| Compound | Symmetry | Case | Method | Remark | Result |
|---|---|---|---|---|---|
| Ni2Zn2Ga | #164 | - | DFT-r2SCAN | - | density 7.83 g/cm³; energy above competing phases 73 meV/atom; cohesive energy 3.25 eV/atom; states at Fermi level 0.53 per eV per atom |
| BaSi2 | P4332 | -2% biaxial strain in the (111) plane | DFT (LDA) | - | lowest optical phonon at the zone centre (negative if imaginary) 56.86 cm⁻¹ |
| 3C-SiC | F-43m | Al on Si's site next to interstitial H | DFT-r2SCAN | - | binding energy (positive if they attract) (Al_Si(-1) + H_i(+1) → Al_Si–H_i(0)) 1.18 eV |
| SrAl2Sb2O7 | #155 | antisite aluminum on the antimony sublattice (Al_Sb), under the most favorable growth conditions for the defect | r²SCAN with HSE06 band edges | further charges may be stable | formation energy with Fermi level in mid gap 1.55 eV |
| cubic CaO(100)/scheelite ZrGeO4(001) interface | - | - | r²SCAN+rVV10 | - | work of separation 1.17 J/m²; shortest distance across 2.30 Å; interface dipole -2.40 eV |
| NaLiPdSe2 | Cmc21 | - | DD-r²SCANH with spin-orbit coupling | - | theoretical band gap 1.53 eV |
| HfZrO4 | Pc | La on Hf's site next to Sr on Hf's site, an ordered alloy | DFT-HSE06 | the host may rearrange around La_Hf–Sr_Hf(+2); shallow levels aren't counted | highest stable charge 2 e |
| BaP2 | Pc | - | r²SCAN+rVV10 | - | elastic constant (C46) 3.2 GPa |
| NiPtZn | #8 | - | DFT-r2SCAN | - | net spin moment (with spin-orbit coupling) 0.62 μB per formula unit |
| chalcopyrite cadmium germanium diarsenide | - | - | r²SCAN+rVV10 | - | rms displacement at 298 K (Cd, c) 0.134 Å; rms displacement at 298 K (Cd, perpendicular to c) 0.127 Å; rms displacement at 298 K (Ge, c) 0.094 Å; rms displacement at 298 K (Ge, perpendicular to c) 0.098 Å; rms displacement at 298 K (As, c) 0.107 Å; rms displacement at 298 K (As, perpendicular to c) 0.100 Å |
| PbSi4C5 | I-4 | - | DFT-PBEsol | - | bulk modulus 194 GPa |
| SrLa2Sn9 | #123 | - | DFT-r2SCAN | metallic, and in good metals electrons carry most of the heat | bulk over shear modulus 1.97; longitudinal sound speed 3.58 km/s; transverse sound speed 1.97 km/s; mean sound speed 2.20 km/s; Debye temperature 216 K; minimum lattice thermal conductivity 0.46 W/(m K) |